Computed values

1. tetragonal CsKRb2Mg4P4 [I4mm]: PBEsol volume of the unit cell 632.6 Å³, number of formula units Z 2, volume per atom 26.36 Å³
2. orthorhombic Ta2AsP [Imm2]: HSE06 volume of the unit cell 131.0 Å³, number of formula units Z 2, volume per atom 16.38 Å³
3. tetragonal Cs2BaMgI2Br4 [I4/mmm]: r2SCAN volume of the unit cell (20 atoms) 846.2 Å³
4. trigonal RhAg [P3m1]: SevenNet-0 (machine-learned potential) volume of the unit cell (4 atoms) 64.72 Å³
5. Ga2SiO5 [Cmcm]: r2SCAN volume of the unit cell (32 atoms) 320.2 Å³
6. orthorhombic Cd4HgS3Se2 [Imm2]: Stillinger-Weber (force field) volume of the unit cell (20 atoms) 519.8 Å³
7. tetragonal Li4TiH4 [I4/m]: PBEsol volume of the unit cell 174.8 Å³, number of formula units Z 2
8. cubic Mg2Pd [Fm-3m]: CHGNet 0.3.0 (machine-learned potential) volume of the unit cell 255.7 Å³, number of atoms in the cell 12, volume per atom 21.31 Å³
9. orthorhombic Ni5Si3 [Cmmm]: MACE-MPA-0 (machine-learned potential) volume of the unit cell (16 atoms) 175.8 Å³
10. tetragonal Ti2IrNiCu2Al2 [P-4m2]: PET-OMat-S (machine-learned potential) volume of the unit cell 109.6 Å³, number of atoms in the cell 8
11. TiFeP [P-62m]: r2SCAN volume of the unit cell (9 atoms) 112.5 Å³
12. tetragonal Co4Pt4Ni [I4/mmm]: EAM (force field) volume of the unit cell (18 atoms) 226.9 Å³